A dilute S solute in ZrPtGe in Pnma was studied in r2SCAN (remark: it replaces Ge), where its heat of solution at saturation equals 2.10 eV and its change of volume equals -0.4 Å³ per solute atom.